Calculated properties

Sc3P (Pnma); r2SCAN+rVV10, for the best-conducting or the mean polarisation (remark: above a zero of ε1 at 1.26 eV that is too damped to count); lowest plasmon energy for the electric field along the most conductive direction or averaged over directions: 15.86 eV
Mg2CuSe6 (Pnnm), wavelength: 555, thickness: 200; r2SCAN+rVV10, for the best-conducting or the mean polarisation (remark: above a zero of ε1 at 0.71 eV that is too damped to count); lowest plasmon energy for the electric field along the most conductive direction or averaged over directions: 18.53 eV
Ba2Cd3In (Cm); r2SCAN+rVV10, for the best-conducting or the mean polarisation (remark: above a zero of ε1 at 0.39 eV that is too damped to count); lowest plasmon energy for the electric field along the most conductive direction or averaged over directions: 8.29 eV
MnRuAl2 (Fm-3m); r2SCAN, for the best-conducting or the mean polarisation (remark: above a zero of ε1 at 1.89 eV that is too damped to count); lowest plasmon energy for the electric field along the most conductive direction or averaged over directions: 20.07 eV